trigonal Ni<sub>3</sub>ZnAl<sub>2</sub> (P-3m1)
functional: r²SCAN
total magnetic moment: 0.00 μB per formula unit